Computed values

Sc4YN5 (#139) / r²SCAN / unit cell volume (Z = 2): 242.2 Å³ / volume per atom: 12.11 Å³
In2Te5 (diindium pentatelluride) (#87) / r2SCAN+rVV10 / unit cell volume: 482.9 Å³ / number of formula units Z: 2
zinc-blende aluminum antimonide / PBE / unit cell volume (8 atoms): 243.2 Å³ / volume per atom: 30.40 Å³
SrRh2Zn (#166) / r²SCAN / unit cell volume (hexagonal axes): 266.0 Å³ / number of atoms in the cell: 12
La2TlGe2 (P4/mbm) / PBE / unit cell volume (Z = 2): 273.6 Å³ / volume per atom: 27.36 Å³
Pb3SrNb2O9 (#164) / PBEsol / unit cell volume (Z = 1): 233.8 Å³
Ti2WAl5 (#47) / MACE-MPA-0 (machine-learned potential) / unit cell volume: 124.4 Å³ / number of formula units Z: 1
Sr2Ca (#139) / PBEsol / unit cell volume: 287.4 Å³ / number of atoms in the cell: 6
Mg4IrAuIn2 (#187) / HSE06 / unit cell volume (8 atoms): 160.4 Å³
Na2LiAs (P63/mmc) / HSE06 / unit cell volume: 172.3 Å³ / number of formula units Z: 2
NbV2O6 (#136) / r²SCAN / unit cell volume: 189.4 Å³ / number of atoms in the cell: 18
AgGa5Se8 (#5) / r²SCAN / unit cell volume: 698.3 Å³ / number of atoms in the cell: 28
La3Rh2In2Ga (#38) / r²SCAN / unit cell volume: 400.8 Å³ / number of formula units Z: 2 / volume per atom: 25.05 Å³
SnPt3S8 (#164) / rVV10 / unit cell volume (12 atoms): 242.2 Å³
Ti3MnRu4 (#123) / r²SCAN / unit cell volume: 114.2 Å³ / number of formula units Z: 1 / volume per atom: 14.27 Å³
Sr2Al3Ge (#166) / r²SCAN / unit cell volume (hexagonal axes, 18 atoms): 412.4 Å³ / volume per atom: 22.91 Å³
Mn4Pt5 (#139) / PBEsol (remark: not the ground state) / unit cell volume: 258.4 Å³ / number of atoms in the cell: 18 / volume per atom: 14.35 Å³
Sc2CuAs (#11) / r²SCAN / unit cell volume: 146.3 Å³ / number of formula units Z: 2
Zn2MnPN4 (#38) / MACE-MPA-0 (machine-learned potential) / unit cell volume: 178.0 Å³ / number of formula units Z: 2 / volume per atom: 11.12 Å³
TiPt4Al (#65) / r²SCAN / unit cell volume: 180.7 Å³ / number of formula units Z: 2
SrLa2O4 (#166) / r2SCAN+rVV10 / unit cell volume (hexagonal axes, 21 atoms): 349.9 Å³ / volume per atom: 16.66 Å³
Ni2RhSi6 (#71) / PBEsol / unit cell volume (18 atoms): 244.3 Å³
W4Tc (#166) / r²SCAN / unit cell volume (hexagonal axes, Z = 3): 234.1 Å³
Cs2HgPtBr6 (I4/mmm) / r2SCAN+rVV10 / unit cell volume: 672.4 Å³ / number of formula units Z: 2
Ni4NbV3 (#139) / PBEsol / unit cell volume: 192.8 Å³ / number of atoms in the cell: 16
Sr2ZrTiO6 (#225) / PBE / unit cell volume: 533.6 Å³ / number of atoms in the cell: 40 / volume per atom: 13.34 Å³
SrCa2AgN (#123) / LAK / unit cell volume (5 atoms): 128.8 Å³
Fe6Co5Ni (#164) / EAM (force field) / unit cell volume (Z = 1): 136.8 Å³ / volume per atom: 11.40 Å³
MgZrSe2 (#194) / r²SCAN / unit cell volume: 162.1 Å³ / number of formula units Z: 2 / volume per atom: 20.26 Å³
w-indium nitride / PBE / unit cell volume (Z = 2): 64.37 Å³
ZnCu2Ge (#225) / AM05 / unit cell volume: 211.8 Å³ / number of formula units Z: 4 / volume per atom: 13.24 Å³
TaPtAl2 (#65) / PET-OMat-S (machine-learned potential) / unit cell volume (Z = 2): 125.8 Å³ / volume per atom: 15.73 Å³